## rubidium silver niobium sulfide Rb$_{2}$AgNbS$_{4}$ [Fddd], evaluated at temperature T = 300 K
r²SCAN+rVV10 results
cubic anharmonic force as a percentage of the harmonic force at classical thermal displacements: 20
four-phonon scattering as a percentage of all scattering of heat-carrying phonons: 29
percentage contribution of tunneling to thermal conductivity: 31

## rock-salt HfN [Fm-3m], evaluated at temperature T = 600 K
DFT (r2SCAN) results
cubic anharmonic force as a percentage of the harmonic force at classical thermal displacements: 19
four-phonon scattering as a percentage of all scattering of heat-carrying phonons: 55
percentage contribution of tunneling to thermal conductivity: 0.00

## Nb2 Pd1 S4 Se2 [C2/m], evaluated at temperature T = 300 K
r²SCAN+rVV10 results
cubic anharmonic force as a percentage of the harmonic force at classical thermal displacements: 16
four-phonon scattering as a percentage of all scattering of heat-carrying phonons: 5
percentage contribution of tunneling to thermal conductivity: 1

## ordered Mg$_{0.75}$Zn$_{0.25}$O [Cm], evaluated at temperature T = 600 K
DFT (r2SCAN) results
cubic anharmonic force as a percentage of the harmonic force at classical thermal displacements: 26
four-phonon scattering as a percentage of all scattering of heat-carrying phonons: 11
percentage contribution of tunneling to thermal conductivity: 3

## Mg2Ta2VO8 [C2/c], at 600 K
r²SCAN+U results
cubic anharmonic force as a percentage of the harmonic force at classical thermal displacements: 22
four-phonon scattering as a percentage of all scattering of heat-carrying phonons: 9
percentage contribution of tunneling to thermal conductivity: 24

## Cl1 N1 Sr2 [R-3m], evaluated at temperature T = 600 K
DFT (r2SCAN) results
cubic anharmonic force as a percentage of the harmonic force at classical thermal displacements: 24
four-phonon scattering as a percentage of all scattering of heat-carrying phonons: 17
percentage contribution of tunneling to thermal conductivity: 11

## rhombohedral B$_{4}$C, evaluated at temperature T = 300 K
DFT (r2SCAN) results
cubic anharmonic force as a percentage of the harmonic force at classical thermal displacements: 12
four-phonon scattering as a percentage of all scattering of heat-carrying phonons: 1
percentage contribution of tunneling to thermal conductivity: 0.00

## CaFe2O4-type SrY$_{2}$O$_{4}$, evaluated at temperature T = 300 K
DFT (r2SCAN) results
cubic anharmonic force as a percentage of the harmonic force at classical thermal displacements: 14
four-phonon scattering as a percentage of all scattering of heat-carrying phonons: 11
percentage contribution of tunneling to thermal conductivity: 11

## AgMnSnS4 [Imma], at 600 K
DFT (r2SCAN) results
cubic anharmonic force as a percentage of the harmonic force at classical thermal displacements: 29
four-phonon scattering as a percentage of all scattering of heat-carrying phonons: 15
percentage contribution of tunneling to thermal conductivity: 22

## Mn1 O3 S1 [R-3], evaluated at temperature T = 300 K
r²SCAN+U results
cubic anharmonic force as a percentage of the harmonic force at classical thermal displacements: 14
four-phonon scattering as a percentage of all scattering of heat-carrying phonons: 8
percentage contribution of tunneling to thermal conductivity: 20

## NZP-type CaHf$_{4}$(PO$_{4}$)$_{6}$, evaluated at temperature T = 300 K
DFT (r2SCAN) results
cubic anharmonic force as a percentage of the harmonic force at classical thermal displacements: 13

## manganese chromium oxide Mn$_{3}$CrO$_{6}$ [R-3], evaluated at temperature T = 300 K
r²SCAN+U results
cubic anharmonic force as a percentage of the harmonic force at classical thermal displacements: 14
four-phonon scattering as a percentage of all scattering of heat-carrying phonons: 7
percentage contribution of tunneling to thermal conductivity: 9